Ag (silver) [Fm-3m]
functional: DFT-PBE
unit cell volume (4 atoms): 71.83 Å³
volume per atom: 17.96 Å³

CdZnSe2 [R3m]
functional: DFT (LDA)
unit cell volume (hexagonal axes): 291.1 Å³
number of atoms in the cell: 12

SrMgNI [P-3m1]
functional: TM
unit-cell volume: 173.3 Å³
number of atoms in the cell: 8

NaNiSe [P4/nmm]
functional: r²SCAN+rVV10
unit cell volume: 104.6 Å³
number of formula units Z: 2

V4Rh4As3P [Pm]
functional: DFT-PBEsol
unit cell volume: 164.5 Å³
number of atoms in the cell: 12

skutterudite CeOs4P12
functional: r²SCAN+rVV10
cell volume V: 526.3 Å³
number of atoms in the cell: 34
volume per atom: 15.48 Å³

InTlF6 [P-3]
functional: PET-MAD-S 1.6 (machine-learned potential)
remark: doubtful: it relaxed to a cell whose proportions differ from the given one's by over 8%
unit cell volume (24 atoms): 359.3 Å³

LiNbIrTl [F-43m]
functional: DFT-r2SCAN
cell volume V: 259.8 Å³
number of formula units Z: 4

Hf2NiSi [P21/m]
functional: DFT-r2SCAN
volume of the unit cell: 134.6 Å³
number of formula units Z: 2
volume per atom: 16.83 Å³

Mg3ZnO4 [P-43m]
functional: PET-OMat-S (machine-learned potential)
volume of the unit cell: 98.32 Å³
number of formula units Z: 1

YCo2Ni2Sn [Cmmm]
functional: PET-OMat-S (machine-learned potential)
cell volume V: 182.9 Å³
number of formula units Z: 2
volume per atom: 15.24 Å³

Pd2InTe [P-6m2]
functional: DFT-PBEsol
cell volume V (Z = 1): 80.60 Å³
volume per atom: 20.15 Å³

TiMo [Pm-3m]
functional: DFT-PBE
volume of the unit cell (2 atoms): 31.68 Å³
volume per atom: 15.84 Å³

orthorhombic tungsten phosphide
functional: DFT-HSE06
unit cell volume (Z = 4): 114.6 Å³

NpCuSbO [P4/nmm]
functional: DFT-r2SCAN
cell volume V (Z = 2): 145.3 Å³

BaRh2In [R-3m]
functional: DFT-PBEsol
unit-cell volume (hexagonal axes, 12 atoms): 301.6 Å³

TiNbAlC [P-3m1]
functional: DFT-PBEsol
volume of the conventional unit cell (8 atoms): 111.8 Å³

BaCa8La2Y2Hf16Cu6Te12Se [P4/mmm]
functional: DFT-r2SCAN
volume of the conventional unit cell: 1254 Å³
number of atoms in the cell: 48

α-cesium chloride
functional: DFT-PBEsol
cell volume V (2 atoms): 67.06 Å³

HfFeRhAl [F-43m]
functional: DFT-PBEsol
unit-cell volume: 225.3 Å³
number of atoms in the cell: 16

CsAgAsCl6 [C2]
functional: PET-OMAD-S (machine-learned potential)
cell volume V: 584.4 Å³
number of formula units Z: 2

TiWInC [P6_3mc]
functional: DFT-PBEsol
unit cell volume (8 atoms): 114.5 Å³

Hf6N5 [C2/m]
functional: DFT-r2SCAN
cell volume V: 277.4 Å³
number of atoms in the cell: 22

CdV4O11 [C2/m]
functional: DFT-r2SCAN
unit cell volume (Z = 2): 369.3 Å³

CaZrPb2O6 [F-43m]
functional: DFT-HSE06
volume of the conventional unit cell (Z = 4): 575.8 Å³

Sr5Ta4O15 [P-3m1]
functional: DFT-HSE06
cell volume V: 320.4 Å³
number of formula units Z: 1

CaAs2O6 [P-31m]
functional: MACE-MPA-0 (machine-learned potential)
volume of the conventional unit cell: 107.8 Å³
number of atoms in the cell: 9

C15 MgZn2 [Fd-3m]
functional: DFT (LDA)
volume of the conventional unit cell: 362.6 Å³
number of atoms in the cell: 24
volume per atom: 15.11 Å³

Hf7Si [C2/m]
functional: DFT-r2SCAN
unit cell volume: 3357 Å³
number of atoms in the cell: 160

ZrGeSb [P4/nmm]
functional: DFT-PBE
unit cell volume: 128.4 Å³
number of atoms in the cell: 6

W3Ta2MoB2P2 [Pm]
functional: PET-OMAD-S (machine-learned potential)
remark: doubtful: it relaxed to a cell whose proportions differ from the given one's by over 8%
volume of the conventional unit cell: 129.5 Å³
number of atoms in the cell: 10

Zn4Si3GeN8 [P1]
functional: DFT-PBEsol
volume of the conventional unit cell: 168.1 Å³
number of formula units Z: 1